First-principles data

GaOF (Cmmm, no. 65) (ion: Cu, by: interstitial, directions: 1) was studied in HSE06 (on a learned potential's structures, which DFT didn't relax again where its forces were small, with any size correction from that potential's own relaxations, and in HSE06's lattice), where its HSE06-calculated migration energy E$_m$ of Cu_i along the easiest route equals 0.549 eV.